Computed values

crystal; space group; theory; result
SrCaMnS3; Pnma, #62; r²SCAN; "volume of the conventional unit cell (24 atoms) 546.0 Å³; volume per atom 22.75 Å³"
Ba3Lu2Mg2Zn3O11; F-43m; r²SCAN; volume of the conventional unit cell (Z = 8) 2431 Å³